Calculated properties

Q: What does r2SCAN give for Zr₂FeNiSb₂ (I-42d)?
A: The energy separation ΔE to the next valence band is 0.00 eV.

Task: estimate the r2SCAN result for Li₂BaSiO₄ (P6₃cm).
Answer: energy separation ΔE to the next valence band 0.00 eV

Q: What does r2SCAN give for ZnBe₂Se₃ (Cc)?
A: The energy separation ΔE to the next valence band is 0.01 eV.

Q: What does r2SCAN give for Ba6PtO5 (C2/m)?
A: The energy separation ΔE to the next valence band is 0.32 eV.

Task: estimate the r2SCAN result for LiLa₅Si₄ON₁₀ (P1).
Answer: energy separation ΔE to the next valence band 0.03 eV

Q: What does r2SCAN give for CaLa2GeO6 (R-3)?
A: The energy separation ΔE to the next valence band is 0.34 eV.

Task: estimate the r2SCAN result for RaGa₂As₂O₇ (R32).
Answer: energy separation ΔE to the next valence band 0.01 eV

Q: What does r²SCAN+rVV10 give for K₂NaYCl₆ (P2₁/c)?
A: The energy separation ΔE to the next valence band is 0.00 eV.

Q: What does r²SCAN+rVV10 give for FrRb₂TaTe₄ (I-42m)?
A: The energy separation ΔE to the next valence band is 0.09 eV.

Q: What does r²SCAN+rVV10 give for Cs₂NaGaP₂ (Ibam)?
A: The energy separation ΔE to the next valence band is 0.03 eV.

Task: estimate the r2SCAN result for Li₂(BF₄)F (I4₁/amd).
Answer: energy separation ΔE to the next valence band 0.00 eV

Task: estimate the r²SCAN+rVV10 result for Ba₄GeAs₄ (P4₂/nmc).
Answer: energy separation ΔE to the next valence band 0.00 eV

Q: What does r²SCAN+rVV10 give for RbAuSiS₃ (C2/m)?
A: The energy separation ΔE to the next valence band is 0.19 eV.

Q: What does r²SCAN+rVV10 give for BaAl₄Se₇ (Pc)?
A: The energy separation ΔE to the next valence band is 0.00 eV.